According to HSE, NaFeO3 (R-3) has a magnetic moment per formula unit of 0.00 μB.
According to MS1, MnFe2Si3 (Cmmm) has a net magnetic moment of 4.87 μB per formula unit.
At the r²SCAN level, Fe4Ni3 (I4/mmm, no. 139) shows a total magnetic moment of 13.34 μB per formula unit.
At the r²SCAN+U level, VBaF4 (Cmc21, no. 36) shows a total spin moment per formula unit of 0.00 μB.
According to DFT-LDA, Be4CuV (P-3m1, no. 164) has a magnetic moment of 0.00 μB/formula unit.
At the HSE level, KLiGe2O5 (P21/c) shows a magnetic moment of 0.00 μB per formula unit.
According to r²SCAN+rVV10, NbBeF6 (C2/m, no. 12) (remark: the magnetic order is undecided) has a magnetic moment of 0.00 μB per formula unit.
At the r²SCAN level, CuPd5Mg2 (P4/mmm, no. 123) shows a total magnetic moment per formula unit of 0.00 μB.
At the HSEsol level, h-BN-type ZnO (P63/mmc) shows a net magnetic moment of 0.00 μB/formula unit.
At the r²SCAN level, Co6TaTi5 (Cmmm, no. 65) shows a magnetic moment of 6.40 μB/formula unit.
According to r²SCAN, RuZn16Si15O48 (P1, no. 1) has a magnetic moment of 2.00 μB per formula unit.
At the r²SCAN+rVV10 level, Y2S (P-3m1, no. 164) shows a total magnetic moment per formula unit of 0.00 μB.